Simulation summary

Crystal, Space group, Case, Method, Remark, Result
Ti3AgC, Cmcm, -, r²SCAN, -, plasma frequency 2.87 eV; rms Fermi velocity 2.42 ×10⁵ m/s; resistivity times mean free path 15.1 ×10⁻¹⁶ Ω m²; lowest plasma frequency 2.06 eV; highest plasma frequency 3.44 eV; resistivity times mean free path along best axis 11.0 ×10⁻¹⁶ Ω m²
La4AsS3, I4/mmm, -, r2SCAN+rVV10, -, interband ε2 (3 eV) 3.6; interband ε2 (5 eV) 5.0
Sb3Te2S8, C2/m, -, r2SCAN+rVV10, -, mean interband ε2 from 800 to 2500 nm 7.1
Ag2CdSnSeS3, Cm, Sn vacancy defect, r2SCAN+rVV10 with HSE06 band edges, -, zero phonon line (electron capture at charge +2) 0.68 eV; relaxation energy (electron capture at charge +2) 0.57 eV; mean phonon energy (electron capture at charge +2) 28 meV; lower bound on the Huang Rhys factor (electron capture at charge +2) 20.4; classical barrier to nonradiative capture (electron capture at charge +2) 0.01 eV
Hf4Be4AlGe3, P-6m2, (21-31) surface, GGA-PBEsol, -, surface energy 2.20 J/m²
Zr2PtSi2, Immm, -, r²SCAN, -, formation energy -1.10 eV per atom
Ba2In2As3, C2/m, -, r2SCAN+rVV10, -, volume 30.4 Å³ per atom
RbFeTiS3, Cmcm, -, r²SCAN, -, field gradient Vzz (Ti) -1.71 ×10²¹ V/m²; field gradient's asymmetry (Ti) 0.63; quadrupole coupling size (Ti) 10.2 MHz; highest NQR line (Ti) 2.09 MHz
AlSiTe, R-3m, "sheet, 1 layer", EV93, -, surface electron affinity 2.78 eV
D1a MoNi4, -, -, r²SCAN, -, resistivity rise at 300 K 0.38 % per K; resistivity at 77 K 3.8 μΩ cm; resistivity of 8nm wire along best of three axes at 300 K 37 μΩ cm; current weighted mean free path at 300 K 3.8 nm; Drude lifetime at 300 K 14 fs; electronic thermal conductivity by Wiedemann Franz at 300 K 22 W/(m K)
NaBH4, P42/nmc, -, r²SCAN, -, mean Bader charge (Na) 0.90 e; mean Bader charge (B) 1.79 e; mean Bader charge (H) -0.67 e
AuNp(PO4)2, P-1, -, r²SCAN, -, site moments (Np) 1.88 μB
Ta5Rh4Pd, P4/mmm, -, r²SCAN, -, permittivity at 633 nm (ε1) 2.5; permittivity at 633 nm (ε2) 24
Re6Se7I4, R3c, "Te on the I site, Wyckoff site 6a, x = 0, y = 0, z = 0.14", r2SCAN+rVV10 with HSE06 band edges, further charges may be stable, unpaired electrons (charge 0) 1; unpaired electrons (charge -1) 0.00
BiMoO4F, P2_1/c, -, HSE06, -, theoretical band gap 4.12 eV
Pd8PTe2, C2/m, -, r²SCAN, -, plasma frequency 3.68 eV; rms Fermi velocity 4.39 ×10⁵ m/s; resistivity times mean free path 16.8 ×10⁻¹⁶ Ω m²; lowest plasma frequency 2.68 eV; highest plasma frequency 4.10 eV; resistivity times mean free path along best axis 13.9 ×10⁻¹⁶ Ω m²
Ca3MgSn2, Ibam, -, r²SCAN, -, theoretical band gap 0.46 eV
IrSe2, Pnma, 193Ir Mössbauer spectroscopy, r²SCAN, -, isomer shift against Ir metal (Ir) -0.54 mm/s
RbMnPuO6, P312, -, r2SCAN+U, -, nearest neighbours (Mn–O) 1.91 Å; nearest neighbours (Pu–O) 2.00 Å; nearest neighbours (Rb–O) 2.87 Å
PbMgSSe, R3m, P = 6 GPa, GGA-PBEsol, -, volume 21.1 Å³ per atom
Hf-doped Ru at 550 K, -, -, r²SCAN, -, free energy of segregation to grain boundaries -0.532 eV; segregation energy at the deepest site -0.791 eV; volume added per dissolved atom 6.282 Å³
BaHfBi2O8, C2/m, -, GGA-PBEsol, -, mean electron effective mass 0.26 electron masses
"trigonal SiO2(10-10) covered by BiGaO3(100), coincidence cell 2", -, -, r2SCAN+rVV10, -, shortest distance across 1.63 Å
ZrTaSi, I4/mmm, shear strain of +1.5% between the [001] and [100] directions, HSE12, -, density of states within about 0.2 eV of the Fermi level 0.298 states/eV per atom; energy relative to the unstrained cell 1.304 meV/atom; shear stress 1.544 GPa
CsBaUCl6, P-31c, -, r2SCAN+U, -, formation energy -2.46 eV per atom
Ag2AuAlF6, C2/m, -, HSE06, -, theoretical band gap 3.02 eV
Ba3Nb6Si4O26, P-62m, -, r²SCAN, -, "electrons per atom (filled shells, Ba 5p) 5.9; band centre from the valence band top (filled shells, Ba 5p) -10.29 eV; electrons per atom (filled shells, Nb 4d) 2.5; band centre from the valence band top (filled shells, Nb 4d) -3.56 eV; electrons per atom (filled shells, Si 3p) 0.9; band centre from the valence band top (filled shells, Si 3p) -4.28 eV"
Hg2Cd2ZnTe5, I-4m2, (100) surface, r2SCAN+rVV10, -, surface energy 0.33 J/m²
Sc5ZrRh4, P4/mmm, -, r²SCAN, -, shear modulus 50.0 GPa; Young's modulus 132 GPa; Poisson ratio 0.32; density 6.72 g/cm³; hydrostatic bulk modulus 119 GPa; universal anisotropy index 0.04
Pb2ZrTiN4, P4mm, on the lattice of Ba2ZrTiN4, M05-2X, -, theoretical smallest direct gap 3.453 eV
SrB2O4, Pbcn, "(102) surface, a half-occupied layer of O termination above a half-occupied layer of B2O2, a half-occupied layer of SrO2, a half-occupied layer of B2O2, a half-occupied layer of O and Sr", r²SCAN, -, outer atoms move out from slab middle (O) -0.23 Å
Ta6S, P-1, for T = 300 K, r²SCAN, -, median free path (heat carriers) 60 nm; median speed (heat carriers) 2.2 km/s; median lifetime (heat carriers) 26 ps